First-principles data

crystal & symmetry & method & result \\
\hline
W2N3 & P31 & DFT (r2SCAN) & volume of the unit cell 326.1 Å³; number of formula units Z 6; volume per atom 10.87 Å³ \\
Ga2Al3As5 & R3m & DFT-PBE & cell volume (hexagonal axes) 708.8 Å³; number of formula units Z 3 \\
In4Al2P3As3 & R3 & DFT-PBEsol & unit-cell volume (hexagonal axes, Z = 3) 896.0 Å³ \\
Cs3Ge3BrCl8 & Cm & r²SCAN+rVV10 & unit cell volume 937.8 Å³; number of atoms in the cell 30 \\
Ba4Ir3RhSb4F4 & I-42m & DFT (r2SCAN) & unit cell volume 724.8 Å³; number of formula units Z 2 \\
Tl3Ga3SeS2Te3 & P1 & HSE06+D3(BJ) & unit-cell volume (12 atoms) 310.4 Å³ \\
HfTiI8 & P2 & PET-OMAD-S+D3(BJ) (machine-learned potential) & conventional cell volume 340.0 Å³; number of formula units Z 1 \\
TiNi6Cd & P4/mmm & N12 & cell volume V (Z = 1) 95.21 Å³; volume per atom 11.90 Å³ \\